* Sc<sub>6</sub>BiAs<sub>2</sub>Te<sub>3</sub> (space group C2/m): DFT (r2SCAN) electrons per atom (filled shells, As 4s) 1.6, band centre from the Fermi level (filled shells, As 4s) -11.58 eV, electrons per atom (filled shells, As 4p) 4.1, band centre from the Fermi level (filled shells, As 4p) -3.52 eV, electrons per atom (filled shells, Te 5s) 1.7, band centre from the Fermi level (filled shells, Te 5s) -12.39 eV
* Ca<sub>6</sub>Cu<sub>2</sub>N (space group P2<sub>1</sub>/c): DFT (r2SCAN) electrons per atom (filled shells, Cu 3d) 9.9, band centre from the Fermi level (filled shells, Cu 3d) -2.88 eV, electrons per atom (filled shells, N 2p) 4.9, band centre from the Fermi level (filled shells, N 2p) -2.64 eV
* RbSrH2F (space group P4/mmm): DFT (r2SCAN) electrons per atom (filled shells, Rb 4p) 6.0, band centre from the valence band top (filled shells, Rb 4p) -10.60 eV, electrons per atom (filled shells, H 1s) 1.6, band centre from the valence band top (filled shells, H 1s) -0.65 eV, electrons per atom (filled shells, F 2p) 5.8, band centre from the valence band top (filled shells, F 2p) -3.61 eV
* Mg8IrBi2 (space group C2/m): DFT (r2SCAN) electrons per atom (filled shells, Ir 5d) 8.9, band centre from the Fermi level (filled shells, Ir 5d) -2.40 eV, electrons per atom (filled shells, Bi 6s) 1.9, band centre from the Fermi level (filled shells, Bi 6s) -11.56 eV, electrons per atom (filled shells, Bi 6p) 4.7, band centre from the Fermi level (filled shells, Bi 6p) -3.26 eV